r²SCAN+SOC run on Sr(NO3)2 [Fdd2] finished: valence-band spin splitting = 6 meV, CB spin splitting = 1 meV
r²SCAN+SOC run on BaIn2HfF8 [P2/m] finished: valence-band spin splitting = 0.00 meV, valence-band linear Rashba/Dresselhaus spin-splitting coefficient = 0.00 eV Å, CB spin splitting = 0.00 meV, spin-splitting strength α in the conduction band = 0.00 eV Å
r²SCAN+SOC run on C4H10N16O8 [P-1] finished: valence-band spin splitting = 0.00 meV, valence-band linear Rashba/Dresselhaus spin-splitting coefficient = 0.00 eV Å, CB spin splitting = 0.00 meV, spin-splitting strength α in the conduction band = 0.00 eV Å